Calculated properties

1. Fe6TeO12 (R-3): r²SCAN unit cell volume (hexagonal axes, 57 atoms) 586.0 Å³, volume per atom 10.28 Å³
2. sodium gallium hydride (NaGaH4) (F-43m, No. 216): GGA-PBEsol unit cell volume (24 atoms) 307.9 Å³
3. GaAl5PAs5 (P3m1): GGA-PBEsol unit cell volume (Z = 1) 268.7 Å³
4. Hf4Os7Si6 (Im-3m, No. 229): GGA-PBE unit cell volume (Z = 2) 524.3 Å³
5. CdVF5 (Cmcm, No. 63): PBE+U conventional cell volume 425.3 Å³, number of formula units Z 4
6. Ti2Ni2GeSi (Pmn21): SevenNet-l3i5 (machine-learned potential) cell volume (12 atoms) 163.6 Å³
7. baddeleyite titanium dioxide: PET-OMat-S (machine-learned potential) cell volume V (Z = 4) 119.7 Å³
8. K6O2S (P-31m, No. 162): rev-vdW-DF2 unit cell volume (Z = 1) 276.1 Å³, volume per atom 30.68 Å³